Calculated properties

Calculations on Fr2LiMnO4 in Cmc21 with r2SCAN+U shifted to the HSE06 gap yield an onset of direct absorption at 1 per μm of 3.72 eV, a calculated onset above band gap of 0.12 eV, an onset of direct absorption at 10 per μm of 3.84 eV, a direct absorption at 589 nm of 0.00 per μm and an efficiency of an ideal solar cell 0.5 μm thick by direct absorption of 0.5 %.
Calculations on the P6/mmm YB<sub>2</sub> (10-11)/P6<sub>3</sub>/mmc TaS<sub>2</sub> (0001) interface with r2SCAN+rVV10 yield a work of separation of 1.90 J/m², a shortest distance across of 2.01 Å and a contact potential of -2.81 eV.
With r²SCAN, we obtain for tetragonal ZnIrRhTa in I-4m2 a states at Fermi level with spin-orbit coupling of 0.27 per eV per atom and a cohesive energy with spin-orbit coupling of 5.82 eV/atom.
With r2SCAN+rVV10, we obtain for tetragonal La<sub>2</sub>CaO<sub>2</sub> in I4/mmm a daylight through a 10 nm film of 76 %, a width of hyperbolic range of 0.00 eV and a mean interband ε2 from 800 to 2500 nm of 12.
Calculations on the (01-12) surface of Y3Cu2Al7 in R-3m with r²SCAN yield a work function of 3.79 eV.
Calculations on Pnnm RuAs2(001) on P63mc ZnO(10-10) with r2SCAN+rVV10 with HSE06 band edges yield a valence offset (film less substrate) of 2.04 eV and a conduction offset (film less substrate) of 0.51 eV.
With r²SCAN, we obtain for orthorhombic Ti<sub>2</sub>HfAs in Cmcm a calculated band gap of 0.00 eV.
Calculations on the gold self-interstitial in tetragonal Au<sub>2</sub>BaO<sub>4</sub> in I4<sub>1</sub>/a (in equilibrium with the host's decomposition products) with r2SCAN with HSE06 band edges yield a formation energy with Fermi level at valence band top (charge +2) of 3.11 eV and a formation energy with Fermi level at valence band top (charge +1) of 2.19 eV.
With r2SCAN+rVV10 with HSE06 band edges, we obtain for Ibam Ba<sub>2</sub>ZnBi<sub>2</sub> (010)/I4/mmm SrO<sub>2</sub> (001) a valence offset (film less substrate) of 2.58 eV and a conduction offset (film less substrate) of -2.09 eV.
Calculations on Rh7B3 in P63mc with r²SCAN yield a bulk modulus of 258 GPa.
With r²SCAN, we obtain for tetragonal Al<sub>2</sub>Ir<sub>4</sub>CoMn in P4/mmm a formation energy of -0.60 eV/atom.
Calculations on orthorhombic TaRhSr<sub>4</sub>O<sub>8</sub> in Cmmm with r²SCAN yield an energy above hull of 0.0 meV/atom, a cohesive energy of 5.93 eV/atom, a density of 6.42 g/cm³ and a formation energy with spin-orbit coupling of -2.842 eV/atom.
Calculations on TiTa(PO4)3 in R3c (at 300 K) with r²SCAN yield an isochoric heat capacity of 1.91 MJ/(m³ K).
With r2SCAN + SOC, we obtain for cubic MnZn<sub>3</sub>Se<sub>4</sub> in P-43m a magnetic anisotropy constant of 0.026 MJ/m³ and a magnetic anisotropy energy of 0.031 meV per magnetic atom.
With r²SCAN, we obtain for tetragonal AuFeSrP in P4/nmm a field gradient Vzz (P) of 0.48 ×10²¹ V/m².
Calculations on MgAgIn in P-62m with r²SCAN yield a formation energy of -0.12 eV/atom.
With r²SCAN, we obtain for ScRu2In in P4/mmm a reflectance (450 nm) of 45 %, a reflectance (550 nm) of 40 %, a reflectance (633 nm) of 37 % and a reflectance (650 nm) of 38 %.
With r2SCAN+rVV10, we obtain for tetragonal CuLiI<sub>2</sub> in I-42d a mean Bader basin volume (Li) of 4.0 Å³, a mean Bader basin volume (Cu) of 16.9 Å³ and a mean Bader basin volume (I) of 47.8 Å³.
With r²SCAN, we obtain for a (11-20)-oriented surface of hexagonal AuV<sub>4</sub>C<sub>2</sub>S in P-6m2 (film 7.5 angstroms in thickness) a surface energy of 2.25 J/m2.
Calculations on tetragonal PrNaO<sub>2</sub> in I4<sub>1</sub>/amd with r2SCAN shifted to the HSE06 gap yield a refractive index at 589 nm (across c) of 1.90 and a refractive index at 589 nm (along c) of 1.92.
With r2SCAN+rVV10, we obtain for monoclinic BiDyTl<sub>2</sub>Se<sub>4</sub> in P2/m an electron density of states mass of 0.29 m_e, an effective density of conduction states at 300 K of 3.8e+18 per cm³, a distance to the next conduction band of 0.44 eV, a hole mass of 0.37 m_e, a hole density of states mass of 0.37 m_e and an effective density of valence states at 300 K of 5.7e+18 per cm³.
With HSE, we obtain for Ti2Sn3O10 in Cmm2 a Young's modulus in HSE06 of 281 GPa, a shear modulus of 108.9 GPa, a bulk modulus in HSE06 of 224 GPa and a polycrystalline Poisson's ratio of 0.291.
Calculations on alpha-NaFeO2-type HfSrN<sub>2</sub> in R-3m with HSEsol yield a calculated band gap of 1.06 eV.
Calculations on cubic AlCo<sub>4</sub>CuSe<sub>8</sub> in F-43m with r²SCAN yield a strongest infrared line of 354 cm-1, a strongest infrared line's intensity of 769 km/mol, a total infrared intensity of 847 km/mol and a highest polar longitudinal frequency of 358 cm-1.
Calculations on Cs2HgTeBr6 in Fm-3m with r2SCAN+rVV10 yield a reflectance (450 nm) of 25 %, a reflectance (550 nm) of 27 %, a reflectance (633 nm) of 61 % and a reflectance (650 nm) of 63 %.
Calculations on tetragonal Lu<sub>2</sub>YMgO in P4/mmm with SCAN yield a volume of 20.9 Å³/atom.
Calculations on orthorhombic magnesium hafnate in Pnma with r2SCAN shifted to the HSE06 gap yield a refractive index at 589 nm (along a) of 1.99, a refractive index at 589 nm (along b) of 1.96 and a refractive index at 589 nm (along c) of 1.99.
Calculations on the (101) surface of Ca5(AsO4)3F in P-1 (ending in half a plane of O over Ca, half a plane of O and O, from the bulk band edges) with HSE yield a surface electron affinity of 1.38 eV.
With r2SCAN+rVV10, we obtain for a Ti (0001) coating on Re-terminated ReB<sub>2</sub> (0001) (remark: this method failed its lab check) a work of separation of 5.46 J/m², a work of adhesion (at most twice the metal's surface energy) of 4.81 J/m² and a contact angle of 0 degrees.
Calculations on the I-4 Zr<sub>3</sub>Te (100)/Fd-3m C (100) interface with r2SCAN+rVV10 yield a shortest distance across of 2.13 Å.
Calculations on Sn3FeNi12 in P4/mmm with PBEsol+DMFT yield a largest lasting moment of a d shell in the paramagnet of 2.600 μB and a largest instantaneous moment of a d shell of 2.803 μB.
With r2SCAN+rVV10, we obtain for C8H8Br2CoN2S2 in C2/c an electrons per atom (filled shells, N 2p) of 3.8, a band centre from the valence band top (filled shells, N 2p) of -6.79 eV, an electrons per atom (filled shells, H 1s) of 0.6, a band centre from the valence band top (filled shells, H 1s) of -7.17 eV, an electrons per atom (filled shells, Co 3d) of 7.4 and a band centre from the valence band top (filled shells, Co 3d) of -2.19 eV.